Calculated properties

## tetragonal Ba₃SrCa₄ [I4/mmm]
r2SCAN results
energy above the convex hull: 51 meV per atom
cohesive energy per atom: 1.99 eV atom⁻¹
density of states at the Fermi level: 1.36 per eV per atom
Sommerfeld constant without mass enhancement: 25.68 mJ/(mol K²)
density ρ: 2.58 g cm⁻³